Simulation summary

According to HSE, GaCdSm (#189) has a undoped conductivity over relaxation time (a, 300 K) of 31 ×10¹⁸ per Ω m s, a undoped conductivity over relaxation time (a, 600 K) of 31 ×10¹⁸ per Ω m s, a undoped conductivity over relaxation time (a, 900 K) of 33 ×10¹⁸ per Ω m s, a undoped conductivity over relaxation time (c, 300 K) of 120 ×10¹⁸ per Ω m s, a undoped conductivity over relaxation time (c, 600 K) of 120 ×10¹⁸ per Ω m s and a undoped conductivity over relaxation time (c, 900 K) of 120 ×10¹⁸ per Ω m s.
According to r²SCAN, a (100) slab of CaGeP2O8 (#15) (terminated by a half layer of Ca over O) has a surface energy of 0.89 J/m2.
According to r2SCAN+SOC, InRbP2Se7 (#5) has a valence spin splitting of 10 meV, a valence spin splitting coefficient α of 0.17 eV Å and a conduction spin splitting of 37 meV.
According to r²SCAN, Fe2LaGe2 (#139) has a density of 7.18 g/cm³.
According to r2SCAN+rVV10, In2SrI8 (#12) has a field gradient Vzz (Sr) of -1.21 ×10²¹ V/m², a field gradient's asymmetry (Sr) of 0.17, a quadrupole coupling size (Sr) of 8.94 MHz, a highest NQR line (Sr) of 1.49 MHz, a field gradient Vzz (In) of -5.05 ×10²¹ V/m² and a field gradient's asymmetry (In) of 0.54.
According to r2SCAN+U, Ba2MnTaO6 (Pnma) has an energy above hull of 3 meV/atom, a density of 7.49 g/cm³ and a formation energy with spin-orbit coupling of -3.073 eV/atom.
At the PBEsol+DMFT at 600 K with a fixed double counting level, Ru3MnTc3B3 (#186) (double counting: fixed, kelvin: 600) shows a magnetic ions' share of the states at the poorer edge of the gap by DMFT, taken as 0 if there is no gap or a wide band sets it of 0.00 %.
According to r2SCAN with hybrid band edges, a 4H-SiC channel with a La0.7Zn0.3O1.35 dielectric (remark: a learned potential made the glass; this method failed a lab check: barrier for electrons) has an electron barrier of -0.095 eV.